r2SCAN+U+rVV10 run on FrNiBr3 (No. 194) finished: Fr-site V_zz = 9.32 ×10²¹ V/m², EFG asymmetry (Fr) = 0.00, Ni-site V_zz = 0.25 ×10²¹ V/m², EFG asymmetry (Ni) = 0.02, unsigned quadrupole coupling constant (QCC) of Ni = 0.970 MHz, frequency of the uppermost Ni NQR line = 0.485 MHz
HSE06 run on Lu2Ru0.25Sn1.75O7 (No. 227), disordered solid solution finished: calculated energy band gap = 2.65 eV
HSE06 run on garnet Y3Al5O12, Mo diffusing interstitially, 3+ charge state, unpaired electrons: 3 finished: energy barrier for three-dimensional migration = 1.70 eV
r²SCAN run on hafnium orthosilicate (No. 141), substitutional Al on the Si site finished: (0/-) level relative to the valence band maximum = 0.15 eV
r2SCAN with HSE06 band edges run on zinc-blende BeS (F-43m), Al on Be's site, in the growth that favours it most finished: E_f(q = +1, E_F = E_VBM) = -2.05 eV, E_f(q = 0, E_F = E_VBM) = 1.94 eV, E_f(q = -1, E_F = E_VBM) = 6.71 eV
r2SCAN+rVV10 run on ordered InSe0.5S0.5 (No. 44) finished: orientationally averaged effective hole mass (harmonic average) = 0.284 m0
r2SCAN+rVV10 with HSE06 band edges run on Sr3ScP3 (No. 14), substitutional O on the P site, 4e Wyckoff site, (x, y, z) = (0.38, 0.08, 0.66) finished: no. of unpaired e⁻ (charge +1) = 0.00, no. of unpaired e⁻ (charge 0) = 1
r2SCAN+rVV10 run on Ag2RuBr6 (No. 148) finished: volume magnetization μ_0M = 0.10 T, spin polarisation P(E_F) = -100 %
r²SCAN run on åkermanite (dicalcium magnesium disilicate) (remark: signs depend on the cell's orientation) finished: electronic EO coefficient r41^el = -0.04 pm/V, electronic EO coefficient r63^el = -0.04 pm/V
r2SCAN+rVV10 run on Zr6Pb2O (No. 128), neutral O self-interstitial, 36-atom simulation cell, with respect to the elemental phases finished: ΔE_f = -3.11 eV
r²SCAN run on Ta3Nb2CrC6 (No. 156), neutral Cr antisite on the Ta site (site 2 of 3), periodic cell with 48 atoms finished: average nearest-neighbor outward relaxation at the defect site = -0.023 Å, max. displacement of host atoms = 0.047 Å
r2SCAN+U+rVV10 run on KSrCoBr5 (C2/c) finished: ΔH_f = -1.61 eV per atom